Simulation summary

TiNiAl6 (C2/m) / LDA / cell volume V: 227.4 Å³ / number of formula units Z: 2
ottemannite Sn2S3 (Pnma) / rVV10 / cell volume V: 490.5 Å³ / number of formula units Z: 4
Ga₂S₂Se (P3̄m1, no. 164) / PBE+D3(BJ) / cell volume V (5 atoms): 113.6 Å³ / volume per atom: 22.73 Å³
FePd₁₅O₁₆ (Fmmm, no. 69) / r²SCAN+U / cell volume V: 1600 Å³ / number of atoms in the cell: 128 / volume per atom: 12.50 Å³
Mn₄IrPt₃ (I4/mmm, no. 139) / PBE / cell volume V (16 atoms): 229.1 Å³
Cd₂SnSiAs₄ (Ama2, no. 40) / PBEsol / cell volume V: 830.1 Å³ / number of formula units Z: 4
rhombohedral BiI₃ / PET-MAD-S 1.6+D3(BJ) (machine-learned potential) / cell volume V (hexagonal axes): 1015 Å³ / number of atoms in the cell: 24
Mg₂AsI (R3m, no. 160) / PET-MAD-S 1.6 (machine-learned potential) / cell volume V (hexagonal axes, 12 atoms): 383.4 Å³ / volume per atom: 31.95 Å³
Na10TaGaP6 (P21) / r2SCAN / cell volume V (Z = 2): 780.5 Å³
PbZnSeTe (P2/m, no. 10) / r2SCAN / cell volume V (Z = 2): 211.4 Å³ / volume per atom: 26.43 Å³
CaCu5-type YCu₅ / PET-OMAD-S (machine-learned potential) / cell volume V: 85.72 Å³ / number of formula units Z: 1
Cu8Al (I4/mmm) / r2SCAN / cell volume V: 211.0 Å³ / number of atoms in the cell: 18